First-principles data

CoPtF6 (P-31c), at 300 K by r2SCAN+U -> median free path (heat carriers) 27 nm, median speed (heat carriers) 2.2 km/s, median lifetime (heat carriers) 11 ps
ScAs3S6 (#11) by r2SCAN+rVV10 -> elastic constant (C44) 23.2 GPa, elastic constant (C55) 8.2 GPa, elastic constant (C66) 27.9 GPa, elastic constant (C15) 6.5 GPa, elastic constant (C25) 1.7 GPa, elastic constant (C35) -0.5 GPa
Nb2CrZnB4 (Pmmm) by DFT-r2SCAN -> magnetic moment 0.00 μB/atom
C7H14Ag2N4S2 (P-1) by r2SCAN+rVV10 -> energy above hull 166 meV/atom, cohesive energy 4.17 eV/atom, density 2.39 g/cm³
Au2PdSn (#216) by DFT-r2SCAN -> electrons per atom (filled shells, Au 5d) 9.7, band centre from the Fermi level (filled shells, Au 5d) -4.66 eV, electrons per atom (filled shells, Pd 4d) 9.4, band centre from the Fermi level (filled shells, Pd 4d) -2.71 eV, electrons per atom (filled shells, Sn 5s) 1.6, band centre from the Fermi level (filled shells, Sn 5s) -7.44 eV
NaZn(CO3)(OH) (Pc) by DFT-r2SCAN -> highest mode slope -8.8 cm-1/GPa, highest mode Gruneisen parameter -0.15, least Gruneisen parameter of modes from 50 cm-1 -0.2, bulk modulus 58 GPa
CuAu (#74) by DFT-r2SCAN -> mean interband ε2 from 800 to 2500 nm 24
Ba3ScPu2O9 (#164) by DFT-HSE06 -> calculated least direct gap 2.79 eV
Tl2CuBr4 (P4/mmm) by r2SCAN+rVV10 -> electron effective mass 7.20 m_e
Bi4SiSe7 (P-3m1), electrons by HSE06 with spin–orbit coupling -> Seebeck coefficient at 300 K (doping 1e+18 per cm³) -265 μV/K, Seebeck coefficient at 300 K (doping 1e+19 per cm³) -109 μV/K, Seebeck coefficient at 300 K (doping 1e+20 per cm³) -37 μV/K
Nb2WPd (#65) by DFT-r2SCAN -> elastic constant (C44) 38.6 GPa, elastic constant (C55) 65.2 GPa, elastic constant (C66) 115 GPa
CrRuFe2P4 (#6) by TM (remark: doubtful: it includes the strain energy of another functional's geometry) -> formation energy -0.61 eV/atom